Computed values

Calculations on VBiSrO5 (space group P-1, no. 2) with DFT (r2SCAN) yield a unit cell volume of 254.3 Å³ and a number of atoms in the cell of 16. With DFT (r2SCAN), we obtain for MgKB4 (space group P6/mmm, no. 191) a unit cell volume (6 atoms) of 69.96 Å³. With DFT (PBEsol), we obtain for Ru3Ti2Sb2 (space group R3m, no. 160) a unit cell volume (hexagonal axes, Z = 3) of 347.0 Å³. Calculations on MoIn6O12 (space group R-3, no. 148) with SCAN yield a unit cell volume (hexagonal axes) of 700.7 Å³ and a number of atoms in the cell of 57. Calculations on low cristobalite (silica) with BKS (force field) yield a unit cell volume (Z = 4) of 158.3 Å³ and a volume per atom of 13.19 Å³. Calculations on Be5STe4 (space group R3m, no. 160) with MACE-MPA-0 (machine-learned potential) yield a unit cell volume (hexagonal axes) of 644.7 Å³, a number of formula units Z of 3 and a volume per atom of 21.49 Å³. Calculations on Pt3LiB (space group P-62m, no. 189) with DFT (r2SCAN) yield a unit cell volume of 193.5 Å³, a number of formula units Z of 3 and a volume per atom of 12.90 Å³. With r2SCAN+rVV10, we obtain for Be4LiRb3As4 (space group P-3m1, no. 164) a unit cell volume of 260.2 Å³ and a number of atoms in the cell of 12.